crystal, space group, case, functional, result
Zn2NiSeO6, R3, temperature: 300, HSE, "4ph share of the total scattering rate of heat-carrying phonons at room temperature (HSE06 phonon BTE) 14.2 %; Λ50 at room temperature (phonon BTE, HSE06) 34.7 nm"
SrCu3Mn4O12, Im-3, -, HSE, 4ph share of the total scattering rate of heat-carrying phonons at room temperature (HSE06 phonon BTE) 2.7 %